1. ordered CuGa0.5Al0.5O2 (space group Pnnm, no. 58): PBEsol cell volume V (16 atoms) 167.0 Å³
2. Se2I2BrCl (space group P1): r2SCAN+D3(BJ) cell volume V (6 atoms) 222.3 Å³
3. Li3PuO4 (lithium plutonium oxide) (space group I4/mmm, no. 139): r2SCAN cell volume V 162.1 Å³, number of formula units Z 2, volume per atom 10.13 Å³
4. Pb2HfSnO6 (lead hafnium tin oxide) (space group I4/m, no. 87): MACE-MPA-0 (machine-learned potential) cell volume V (20 atoms) 281.1 Å³
5. Y7Au3 (space group P63mc): r2SCAN cell volume V (20 atoms) 564.6 Å³
6. Ba6Bi3O2 (barium bismuth oxide) (space group I4/mmm, no. 139): MACE-MPA-0 (machine-learned potential) cell volume V 854.9 Å³, number of atoms in the cell 22, volume per atom 38.86 Å³
7. Ni11Ge3Se2 (space group I4/mmm, no. 139): r2SCAN+rVV10 cell volume V 402.9 Å³, number of atoms in the cell 32
8. AgMg2InTe4 (silver magnesium indium telluride) (space group I-42m, no. 121): r2SCAN cell volume V 542.9 Å³, number of formula units Z 2, volume per atom 33.93 Å³
9. intermetallic Ca2InSn (space group P4/mmm, no. 123): PBEsol cell volume V (4 atoms) 107.5 Å³, volume per atom 26.88 Å³
10. Sr4Te3 (space group R-3m): PBEsol cell volume V (hexagonal axes, 21 atoms) 830.0 Å³
11. Na5Nb2F13 (space group C2/m): r2SCAN cell volume V 517.6 Å³, number of formula units Z 2
12. intermetallic Ru5Ir6Co (space group Immm, no. 71): r2SCAN cell volume V 328.5 Å³, number of formula units Z 2
13. MgHgAs2O7 (space group C2, no. 5): PBE+D3 (remark: doubtful: the cell isn't fully relaxed) cell volume V 586.4 Å³, number of formula units Z 4
14. intermetallic La4Au3Zn (space group Pmm2, no. 25): HSE06 cell volume V 224.0 Å³, number of formula units Z 1
15. Na2H2I3Br (space group Fmm2, no. 42): PBEsol cell volume V 872.7 Å³, number of atoms in the cell 32
16. Al8N4P2SbAs (space group Pm, no. 6): PBEsol cell volume V 245.4 Å³, number of atoms in the cell 16